crystal	space group	method	remark	net spin moment [Bohr magnetons per atom]
Al<sub>2</sub>C<sub>4</sub>MgN<sub>8</sub>	R-3m, no. 166	r2SCAN+rVV10	-	0.00
O<sub>4</sub>SiV<sub>2</sub>	Fd-3m, no. 227	r2SCANh	-	0.00
BaCaLi<sub>3</sub>N<sub>4</sub>P	P2<sub>1</sub>, no. 4	PBE0	-	0.00
Cs2PuCl6	P-3m1	r2SCAN+rVV10	-	0.44
Ba2HfVO6	I4/mmm	r2SCAN+U	-	0.00
Ag<sub>4</sub>Ni	C2/m, no. 12	SOGGA	doubtful	0.01
BiLa<sub>12</sub>Si<sub>6</sub>	Im-3, no. 204	r²SCAN	-	0.15
K<sub>3</sub>NpO<sub>8</sub>P<sub>2</sub>	P2<sub>1</sub>/m, no. 11	r2SCAN+U	-	0.29
N<sub>5</sub>Ti<sub>3</sub>Y	Pnna, no. 52	r²SCAN	-	0.00
CdKTe<sub>3</sub>U	P2<sub>1</sub>/m, no. 11	r2SCAN+rVV10	-	0.50
NbNiRhRu	Pmmm, no. 47	r²SCAN	-	0.06
ordered TiIn<sub>0.2</sub>Al<sub>0.8</sub>	P4/mmm, no. 123	r²SCAN	-	0.00